DFT results

Compound	Space group	Case	Theory	Result
C28H46Li2N4	P-1, no. 2	-	r2SCAN+rVV10	valence-band separation E_v1 − E_v2 2.69 eV
NiAs-type TiS	-	(10-10) plane strained biaxially by -2.4%, remaining dimensions unchanged	r²SCAN	lowest q = 0 optical phonon frequency ν_opt (minus sign if imaginary) 264.4 cm-1